First-principles data

Q: What does r2SCAN+rVV10 and PBEsol+U give for TcBr$_{3}$ [Pmmn]?
A: The strongest infrared line is 208 cm-1, the strongest infrared line's intensity is 120 km/mol, the total infrared intensity is 214 km/mol and the highest polar longitudinal frequency is 274 cm-1.

Q: What does r2SCAN+U+rVV10 and PBEsol+U give for alpha-CoI2 [P-3m1]?
A: The strongest infrared line is 143 cm-1, the strongest infrared line's intensity is 238 km/mol, the total infrared intensity is 273 km/mol and the highest polar longitudinal frequency is 176 cm-1.

Task: estimate the r2SCAN meta-GGA result for Ca$_{2}$Si$_{5}$N$_{8}$ [Cc].
Answer: strongest infrared line 916 cm-1, strongest infrared line's intensity 2569 km/mol, total infrared intensity 17906 km/mol and highest polar longitudinal frequency 1135 cm-1

Q: What does r2SCAN+rVV10 and r2SCAN give for AuLaSrTe$_{2}$Se [Cmcm]?
A: The strongest infrared line is 126 cm-1, the strongest infrared line's intensity is 336 km/mol, the total infrared intensity is 1188 km/mol and the highest polar longitudinal frequency is 176 cm-1.

Q: What does r2SCAN meta-GGA give for ULa$_{6}$O$_{12}$ [R-3]?
A: The strongest infrared line is 303 cm-1, the strongest infrared line's intensity is 4493 km/mol, the total infrared intensity is 18322 km/mol and the highest polar longitudinal frequency is 611 cm-1.

Task: estimate the r2SCAN meta-GGA result for YF3 [P63/m].
Answer: strongest infrared line 287 cm-1, strongest infrared line's intensity 664 km/mol, total infrared intensity 1163 km/mol and highest polar longitudinal frequency 483 cm-1

Q: What does r2SCAN meta-GGA give for BiGaPd$_{2}$Zr$_{2}$ [I-42d]?
A: The strongest infrared line is 214 cm-1, the strongest infrared line's intensity is 394 km/mol, the total infrared intensity is 1098 km/mol and the highest polar longitudinal frequency is 225 cm-1.

Task: estimate the r2SCAN+U and HSE06 result for CrFeCu$_{2}$O$_{4}$ [P-3m1].
Answer: strongest infrared line 488 cm-1, strongest infrared line's intensity 1888 km/mol, total infrared intensity 4736 km/mol and highest polar longitudinal frequency 750 cm-1

Task: estimate the r2SCAN meta-GGA result for AlInCu$_{2}$S$_{4}$ [I-42m].
Answer: strongest infrared line 414 cm-1, strongest infrared line's intensity 993 km/mol, total infrared intensity 2207 km/mol and highest polar longitudinal frequency 469 cm-1

Q: What does r2SCAN meta-GGA give for Sn$_{2}$TiBa$_{3}$O$_{9}$ [P-3m1]?
A: The strongest infrared line is 231 cm-1, the strongest infrared line's intensity is 7382 km/mol, the total infrared intensity is 17019 km/mol and the highest polar longitudinal frequency is 752 cm-1.

Task: estimate the r2SCAN meta-GGA result for Ba4SrO5 [I4/m].
Answer: strongest infrared line 125 cm-1, strongest infrared line's intensity 3209 km/mol, total infrared intensity 7284 km/mol and highest polar longitudinal frequency 421 cm-1

Q: What does r2SCAN meta-GGA give for orthorhombic VInO$_{4}$?
A: The strongest infrared line is 688 cm-1, the strongest infrared line's intensity is 1729 km/mol, the total infrared intensity is 5039 km/mol and the highest polar longitudinal frequency is 1008 cm-1.

Task: estimate the r2SCAN+rVV10 and r2SCAN result for ReLiO$_{2}$F$_{4}$ [P-42$_{1}$m].
Answer: strongest infrared line 483 cm-1, strongest infrared line's intensity 469 km/mol, total infrared intensity 2417 km/mol and highest polar longitudinal frequency 1064 cm-1

Q: What does r2SCAN meta-GGA give for Mo$_{2}$ZrO$_{8}$ [C2/c]?
A: The strongest infrared line is 554 cm-1, the strongest infrared line's intensity is 2977 km/mol, the total infrared intensity is 12564 km/mol and the highest polar longitudinal frequency is 1024 cm-1.

Q: What does r2SCAN+rVV10 and r2SCAN give for ZnSnSbP [Cc]?
A: The strongest infrared line is 322 cm-1, the strongest infrared line's intensity is 248 km/mol, the total infrared intensity is 907 km/mol and the highest polar longitudinal frequency is 343 cm-1.

Task: estimate the r2SCAN meta-GGA result for PaCs$_{2}$F$_{7}$ [C2/c].
Answer: strongest infrared line 410 cm-1, strongest infrared line's intensity 698 km/mol, total infrared intensity 2689 km/mol and highest polar longitudinal frequency 539 cm-1

Q: What does r2SCAN+U and HSE06 give for wolframite-type MoMnO$_{4}$?
A: The strongest infrared line is 551 cm-1, the strongest infrared line's intensity is 1850 km/mol, the total infrared intensity is 6460 km/mol and the highest polar longitudinal frequency is 875 cm-1.

Q: What does r2SCAN meta-GGA give for RbBF$_{4}$ [Pnma]?
A: The strongest infrared line is 1017 cm-1, the strongest infrared line's intensity is 619 km/mol, the total infrared intensity is 1979 km/mol and the highest polar longitudinal frequency is 1170 cm-1.

Task: estimate the r2SCAN meta-GGA result for InTaO4 [I41md].
Answer: strongest infrared line 331 cm-1, strongest infrared line's intensity 2006 km/mol, total infrared intensity 7590 km/mol and highest polar longitudinal frequency 827 cm-1

Q: What does r2SCAN and HSE06 give for Cu$_{2}$Zn$_{3}$(SO$_{4}$)$_{2}$(OH)$_{6}$·4H$_{2}$O [P-1]?
A: The strongest infrared line is 3271 cm-1, the strongest infrared line's intensity is 5737 km/mol, the total infrared intensity is 28965 km/mol and the highest polar longitudinal frequency is 3764 cm-1.

Q: What does r2SCAN meta-GGA give for Cs$_{3}$TaO$_{8}$ [I-42m]?
A: The strongest infrared line is 405 cm-1, the strongest infrared line's intensity is 630 km/mol, the total infrared intensity is 2413 km/mol and the highest polar longitudinal frequency is 882 cm-1.

Q: What does r2SCAN meta-GGA give for Ag3VO4 [C2/c]?
A: The strongest infrared line is 744 cm-1, the strongest infrared line's intensity is 1691 km/mol, the total infrared intensity is 4834 km/mol and the highest polar longitudinal frequency is 827 cm-1.

Q: What does PBEsol+U give for Ag$_{2}$BaF$_{6}$ [P-31m]?
A: The strongest infrared line is 385 cm-1, the strongest infrared line's intensity is 527 km/mol, the total infrared intensity is 1867 km/mol and the highest polar longitudinal frequency is 464 cm-1.

Q: What does r2SCAN+U and HSE06 give for Nb$_{2}$NiO$_{6}$ [P321]?
A: The strongest infrared line is 294 cm-1, the strongest infrared line's intensity is 2522 km/mol, the total infrared intensity is 15396 km/mol and the highest polar longitudinal frequency is 870 cm-1.

Q: What does r2SCAN meta-GGA give for SrB2S4 [R-3]?
A: The strongest infrared line is 863 cm-1, the strongest infrared line's intensity is 1910 km/mol, the total infrared intensity is 3106 km/mol and the highest polar longitudinal frequency is 964 cm-1.

Q: What does r2SCAN+rVV10 and r2SCAN give for Cs$_{4}$Sb$_{2}$O$_{5}$ [Cm]?
A: The strongest infrared line is 616 cm-1, the strongest infrared line's intensity is 1355 km/mol, the total infrared intensity is 4345 km/mol and the highest polar longitudinal frequency is 727 cm-1.

Task: estimate the r2SCAN+rVV10 and r2SCAN result for Au$_{2}$CaGeS$_{4}$ [I222].
Answer: strongest infrared line 268 cm-1, strongest infrared line's intensity 528 km/mol, total infrared intensity 1687 km/mol and highest polar longitudinal frequency 390 cm-1

Task: estimate the r2SCAN meta-GGA result for TiRhAs [F-43m].
Answer: strongest infrared line 254 cm-1, strongest infrared line's intensity 1362 km/mol, total infrared intensity 1456 km/mol and highest polar longitudinal frequency 304 cm-1

Q: What does r2SCAN meta-GGA give for Cu2CdO4 [I41/a]?
A: The strongest infrared line is 663 cm-1, the strongest infrared line's intensity is 793 km/mol, the total infrared intensity is 2294 km/mol and the highest polar longitudinal frequency is 694 cm-1.

Task: estimate the r2SCAN+U and HSE06 result for LaMnCrO6 [P-31c].
Answer: strongest infrared line 445 cm-1, strongest infrared line's intensity 3412 km/mol, total infrared intensity 11476 km/mol and highest polar longitudinal frequency 741 cm-1

Q: What does r2SCAN+rVV10 and PBEsol+U give for CrPSe$_{3}$S [C2/m]?
A: The strongest infrared line is 405 cm-1, the strongest infrared line's intensity is 496 km/mol, the total infrared intensity is 1434 km/mol and the highest polar longitudinal frequency is 504 cm-1.

Task: estimate the r2SCAN+rVV10 and r2SCAN result for In$_{3}$ScY$_{2}$Se$_{6}$ [C2/m].
Answer: strongest infrared line 159 cm-1, strongest infrared line's intensity 947 km/mol, total infrared intensity 4689 km/mol and highest polar longitudinal frequency 256 cm-1